At the r2SCAN+rVV10 level, LaInS₂ (R3̄m) shows a cell volume V (hexagonal axes) of 342.5 Å³ and a number of atoms in the cell of 12.
According to revTPSS, ScNbFe₂CoSi (Cmc2₁) has a cell volume V (Z = 4) of 314.9 Å³.